When CuIr (P-6m2) is calculated with PET-OMAD-S (machine-learned potential), the mean atomic volume is 13.0 Å3/atom.